First-principles data

crystal, symmetry, method, formation energy [eV per atom], measured
sylvite (muriate of potash), -, optB88-vdW, -2.23, formation enthalpy -436.5 kJ/mol (298 K)
titanium niobium nitride (Ti3NbN2), "Imma, no. 74", SevenNet-l3i5 (machine-learned potential), -1.26, -
CaTiSn(PO4)3, "R3c, no. 161", r²SCAN+U, -2.73, -
Ca4Pd4MgZn, C2/m, DFT-HSE06, -0.76, -